{"formula": "CaAgAs2", "sg": "P4/nmm", "xc": "PET-MAD-S 1.6 (machine-learned potential)", "remark": "doubtful: it relaxed to a cell whose proportions differ from the given one's by over 8%", "unit cell volume (8 atoms) [Å³]": 172.3}
{"formula": "Rb3FeSi2O7", "sg": "C2/c", "xc": "PBE+U", "unit cell volume [Å³]": 947.4, "number of formula units Z": 4}
{"formula": "InGa5Se6", "sg": "Cm", "xc": "PET-OMat-S+D3(BJ) (machine-learned potential)", "unit cell volume (Z = 2) [Å³]": 607.1}
{"formula": "CuCd2GaS4", "sg": "Pmn21", "xc": "PET-OMat-S (machine-learned potential)", "unit cell volume [Å³]": 358.4, "number of atoms in the cell": 16}
{"formula": "La3TiAl2O9", "sg": "P4/mmm", "xc": "SevenNet-l3i5 (machine-learned potential)", "unit cell volume [Å³]": 173.4, "number of atoms in the cell": 15}
{"formula": "La2Zn3Al", "sg": "Cm", "xc": "HSE06", "unit cell volume [Å³]": 277.4, "number of formula units Z": 2}
{"formula": "In3Se2", "sg": "C2/m", "xc": "HSE06", "unit cell volume (Z = 2) [Å³]": 272.6}
{"formula": "Na2ZnGeTe4", "sg": "I-4", "xc": "HSE06", "unit cell volume (16 atoms) [Å³]": 545.6}
{"formula": "Zr2MoPd", "sg": "Fm-3m", "xc": "r2SCAN", "unit cell volume [Å³]": 293.3, "number of atoms in the cell": 16}
{"formula": "Sc8PtAu2", "sg": "C2/m", "xc": "r2SCAN", "unit cell volume (Z = 2) [Å³]": 471.0}
{"formula": "Al4Ga8C3", "sg": "C2", "xc": "PBE", "unit cell volume (Z = 2) [Å³]": 591.0, "volume per atom [Å³]": 19.70}
{"formula": "YTe3", "sg": "Cmcm", "xc": "r2SCAN0", "unit cell volume [Å³]": 484.5, "number of atoms in the cell": 16}
{"formula": "Ga2NP", "sg": "R3m", "xc": "PET-OMat-S (machine-learned potential)", "unit cell volume (hexagonal axes, 12 atoms) [Å³]": 193.6}
{"formula": "Pr6Fe13Pb", "sg": "I4/mcm", "xc": "r2SCAN", "unit cell volume [Å³]": 1594, "number of formula units Z": 4}
{"formula": "spinel titanium disulphide", "xc": "rSCAN", "unit cell volume [Å³]": 938.4, "number of formula units Z": 16}
{"formula": "Co7Al", "sg": "Fm-3m", "xc": "SevenNet-l3i5 (machine-learned potential)", "unit cell volume (32 atoms) [Å³]": 352.5}